First-principles data

Task: estimate the DFT-HSE06 result for tetragonal sodium lutetium sulfide (space group I4_1/amd, No. 141).
Answer: unit cell volume 342.3 Å³ and number of atoms in the cell 16

Task: estimate the DFT (LDA) result for orthorhombic TaIrSi2 (space group Pmc2_1, No. 26).
Answer: unit cell volume 113.1 Å³ and number of formula units Z 2

Q: What does MACE-MPA-0 (machine-learned potential) give for trigonal GaAl3P3As (space group P3m1, No. 156)?
A: The unit cell volume is 171.7 Å³ and the number of formula units Z is 1.

Q: What does PET-OMat-S (machine-learned potential) give for NbMo3N4 (space group P2/m)?
A: The unit cell volume is 82.35 Å³ and the number of formula units Z is 1.

Q: What does DFT-r2SCAN give for cubic Cs6TeSO8F2 (space group F-43m, No. 216)?
A: The unit cell volume is 1788 Å³, the number of atoms in the cell is 72 and the volume per atom is 24.83 Å³.

Q: What does rev-vdW-DF2 give for tetragonal V8Se3S (space group I4mm, No. 107)?
A: The unit cell volume (24 atoms) is 369.7 Å³ and the volume per atom is 15.40 Å³.

Task: estimate the DFT-PBEsol result for rhombohedral Sr3Cr2N8 (space group R-3m, No. 166).
Answer: unit cell volume (hexagonal axes, 39 atoms) 564.0 Å³ and volume per atom 14.46 Å³

Task: estimate the r²SCAN+rVV10 result for Rb2TlSb2 (space group C2/m).
Answer: unit cell volume (20 atoms) 764.0 Å³

Task: estimate the EAM (force field) result for TaAl (space group R-3m) (remark: doubtful: it relaxed to a cell whose proportions differ from the given one's by over 8%).
Answer: unit cell volume (hexagonal axes) 105.4 Å³ and number of formula units Z 3

Task: estimate the SevenNet-l3i5+D3(BJ) (machine-learned potential) result for orthorhombic Ga2AsSb (space group Pmn2_1, No. 31).
Answer: unit cell volume 407.7 Å³ and number of formula units Z 4

Task: estimate the DFT-HSE06 result for orthorhombic Y2Ni2Ga (space group Immm, No. 71).
Answer: unit cell volume (10 atoms) 184.2 Å³

Task: estimate the DFT-r2SCAN result for monoclinic Mg4ZnO5 (space group C2/m, No. 12).
Answer: unit cell volume (20 atoms) 186.6 Å³ and volume per atom 9.330 Å³

Q: What does DFT-r2SCAN give for tetragonal Ti4FeCoRh4Sn4 (space group P-42m, No. 111)?
A: The unit cell volume (14 atoms) is 235.5 Å³.

Q: What does vdW-DF3-opt2 give for tetragonal MgCd8 (space group I4/mmm, No. 139)?
A: The unit cell volume (18 atoms) is 385.1 Å³.

Task: estimate the DFT-r2SCAN result for rhombohedral WGeC2 (space group R3m, No. 160).
Answer: unit cell volume (hexagonal axes) 150.1 Å³ and number of atoms in the cell 12

Q: What does PET-OMAD-S (machine-learned potential) give for rhombohedral BaMgAgGa (space group R3m, No. 160)?
A: The unit cell volume (hexagonal axes) is 331.1 Å³, the number of atoms in the cell is 12 and the volume per atom is 27.59 Å³.

Q: What does r²SCAN+rVV10 give for monoclinic Hf2TaTe6 (space group C2/m, No. 12)?
A: The unit cell volume is 542.3 Å³ and the number of formula units Z is 2.

Q: What does GFN1-xTB (tight binding) give for trigonal Ge3Si (space group P3m1, No. 156)?
A: The unit cell volume (4 atoms) is 94.90 Å³ and the volume per atom is 23.72 Å³.

Task: estimate the DFT-HSE06 result for cubic LiAgZn2 (space group Fm-3m, No. 225).
Answer: unit cell volume (16 atoms) 243.5 Å³ and volume per atom 15.22 Å³

Q: What does rVV10 give for monoclinic FeNb2TeS5 (space group Cm, No. 8)?
A: The unit cell volume (18 atoms) is 377.8 Å³ and the volume per atom is 20.99 Å³.

Task: estimate the SevenNet-l3i5 (machine-learned potential) result for orthorhombic SnTeO5 (space group Amm2, No. 38).
Answer: unit cell volume 204.7 Å³ and number of formula units Z 2

Task: estimate the OFR2 result for orthorhombic PrPt (space group Pnma, No. 62).
Answer: unit cell volume (8 atoms) 191.2 Å³

Q: What does DFT-r2SCAN give for Mg5Au5Sn7 (space group P3m1)?
A: The unit cell volume is 405.8 Å³, the number of atoms in the cell is 17 and the volume per atom is 23.87 Å³.

Task: estimate the DFT-r2SCAN result for tetragonal Ta4NbC4 (space group I4/m, No. 87).
Answer: unit cell volume 219.5 Å³ and number of atoms in the cell 18

Q: What does DFT-PBE give for cubic zirconium disulphide (space group Fm-3m, No. 225)?
A: The unit cell volume is 245.6 Å³ and the number of atoms in the cell is 12.

Task: estimate the PET-OMAD-S (machine-learned potential) result for rhombohedral In8As5Sb3 (space group R3m, No. 160).
Answer: unit cell volume (hexagonal axes) 1467 Å³ and number of formula units Z 3

Q: What does r²SCAN+U+rVV10 give for orthorhombic CoMoPoO6 (space group P2_12_12, No. 18)?
A: The unit cell volume is 232.7 Å³ and the number of atoms in the cell is 18.

Q: What does r²SCAN+SOC give for rhombohedral CdHg3Se3Te (space group R3m, No. 160)?
A: The unit cell volume (hexagonal axes, 24 atoms) is 734.0 Å³.

Q: What does DFT-PBEsol give for trigonal Y2Ag2Te3Se (space group P-3m1, No. 164)?
A: The unit cell volume is 421.8 Å³, the number of formula units Z is 2 and the volume per atom is 26.36 Å³.

Task: estimate the DFT-r2SCAN result for rhombohedral Mo24Se31 (space group R3, No. 146).
Answer: unit cell volume (hexagonal axes, Z = 3) 3741 Å³

Task: estimate the DFT-r2SCAN result for orthorhombic Si3O5F2 (space group Ama2, No. 40).
Answer: unit cell volume 922.4 Å³, number of atoms in the cell 40 and volume per atom 23.06 Å³

Task: estimate the DFT-PBE result for Ba2TiPbO6 (space group P4/mmm).
Answer: unit cell volume (Z = 1) 147.9 Å³